First-principles data

Formula & Symmetry & Theory & Result \\
\hline
ZrNi2Ge & P6_3/mmc & DFT (r2SCAN) & volume of the unit cell 113.9 Å³; number of atoms in the cell 8 \\
CsSrInCl6 & P312 & DFT-PBEsol & volume of the unit cell 325.2 Å³; number of formula units Z 1 \\